Computed values

TiMo6Ga (Amm2) was studied in GGA-PBEsol, where its cell volume V equals 243.8 Å³ and its number of formula units Z equals 2.
Within GGA-PBEsol, Mg3Zn5Te8 (Pm) is found to have a cell volume V of 478.5 Å³ and a number of formula units Z of 1.
Y2ZnPt3 (R-3m) was studied in r²SCAN, where its cell volume V (hexagonal axes) equals 331.1 Å³ and its number of atoms in the cell equals 18.
Within HSE, Zr2CoPd3Ge3 (Amm2) is found to have a cell volume V of 286.8 Å³ and a number of formula units Z of 2.
In4AlSb2P3 (Cm) was studied in GGA-PBEsol, where its cell volume V equals 551.8 Å³ and its number of formula units Z equals 2.
Within r2SCAN+rVV10, PbTm2Se4 (Pnma) is found to have a cell volume V (28 atoms) of 746.2 Å³.
MnNi3 (Pm-3m) was studied in LDA, where its cell volume V (4 atoms) equals 41.29 Å³.
Within GGA-PBEsol, In4Sb3As (P-43m) is found to have a cell volume V (8 atoms) of 264.0 Å³.
Within PBE+U, Eu2V2O5 (Ima2) is found to have a cell volume V of 510.5 Å³, a number of atoms in the cell of 36 and a volume per atom of 14.18 Å³.
frankdicksonite (barium fluoride) was studied in r²SCAN, where its cell volume V equals 237.6 Å³ and its number of atoms in the cell equals 12.
niobium phosphide (NbP) (P-6m2) was studied in GGA-PBEsol, where its cell volume V (Z = 1) equals 31.12 Å³.
Within BEEF-vdW, Mg2PbSiAs4 (I-4) is found to have a cell volume V (Z = 2) of 438.1 Å³.